Calculated properties

compound; symmetry; functional; total spin moment per formula unit [μB]
LiSc2PSe2; P-3m1; r²SCAN+rVV10; 0.00
Al(NH3)2I3; C2/m; HSE06+D3; 0.00